Simulation summary

| Crystal | Symmetry | Theory | Remark | Ionic Pockels coefficient r33 [pm/V] | Ionic Pockels coefficient r13 [pm/V] | Ionic Pockels coefficient r23 [pm/V] | Ionic Pockels coefficient r51 [pm/V] | Ionic Pockels coefficient r42 [pm/V] |
|---|---|---|---|---|---|---|---|---|
| YAl2N3 | Cmc21 | r2SCAN | signs depend on the cell's orientation | 0.57 | -0.36 | -0.25 | -0.07 | 0.24 |